Simulation summary

Task: estimate the r²SCAN result for trigonal In₂Cu₄Ti₃ (space group P-3m1).
Answer: ⟨q_Bader⟩(Ti) 1.11 e, ⟨q_Bader⟩(Cu) -0.71 e and ⟨q_Bader⟩(In) -0.25 e

Task: estimate the r²SCAN result for Nb4VSn2 (space group R-3m).
Answer: ⟨q_Bader⟩(Nb) 0.24 e, ⟨q_Bader⟩(V) 0.58 e and ⟨q_Bader⟩(Sn) -0.77 e

Q: What does r2SCAN+U give for orthorhombic CuAg₂O₂ (space group Immm)?
A: The ⟨q_Bader⟩(Ag) is 0.55 e, the ⟨q_Bader⟩(Cu) is 1.03 e and the ⟨q_Bader⟩(O) is -1.07 e.

Task: estimate the r²SCAN result for cubic PtSc₃N (space group Pm-3m).
Answer: ⟨q_Bader⟩(Sc) 1.62 e, ⟨q_Bader⟩(Pt) -2.88 e and ⟨q_Bader⟩(N) -1.98 e

Task: estimate the r2SCAN+U+rVV10 result for Li2MnGeBr6 (space group R3).
Answer: ⟨q_Bader⟩(Li) 0.91 e, ⟨q_Bader⟩(Mn) 1.36 e, ⟨q_Bader⟩(Ge) 1.03 e and ⟨q_Bader⟩(Br) -0.70 e

Task: estimate the r2SCAN+rVV10 result for Y2Te3 (space group R-3).
Answer: ⟨q_Bader⟩(Y) 1.86 e and ⟨q_Bader⟩(Te) -1.24 e

Q: What does r2SCAN+rVV10 give for monoclinic KGeICl₂ (space group P2₁/m)?
A: The ⟨q_Bader⟩(K) is 0.87 e, the ⟨q_Bader⟩(Ge) is 0.97 e, the ⟨q_Bader⟩(I) is -0.52 e and the ⟨q_Bader⟩(Cl) is -0.66 e.

Task: estimate the r²SCAN result for tetragonal ZnCoZr₄ (space group P4/mcc).
Answer: ⟨q_Bader⟩(Zr) 0.75 e, ⟨q_Bader⟩(Co) -1.76 e and ⟨q_Bader⟩(Zn) -1.24 e

Q: What does r²SCAN give for cubic CuRhY₂ (space group Fm-3m)?
A: The ⟨q_Bader⟩(Y) is 1.57 e, the ⟨q_Bader⟩(Rh) is -2.00 e and the ⟨q_Bader⟩(Cu) is -1.14 e.

Task: estimate the r²SCAN result for trigonal Cu₂Mg₃ (space group P-3m1).
Answer: ⟨q_Bader⟩(Mg) 1.45 e and ⟨q_Bader⟩(Cu) -2.17 e

Q: What does r²SCAN give for rhombohedral AmRhSr₃O₆ (space group R-3c)?
A: The ⟨q_Bader⟩(Sr) is 1.58 e, the ⟨q_Bader⟩(Rh) is 1.19 e, the ⟨q_Bader⟩(Am) is 1.85 e and the ⟨q_Bader⟩(O) is -1.30 e.

Q: What does r²SCAN give for BaCm(CO3)2F (space group R-3m)?
A: The ⟨q_Bader⟩(Ba) is 1.72 e, the Bader partial charge averaged over Cm sites is 2.27 e, the ⟨q_Bader⟩(C) is 2.37 e, the ⟨q_Bader⟩(O) is -1.32 e and the ⟨q_Bader⟩(F) is -0.82 e.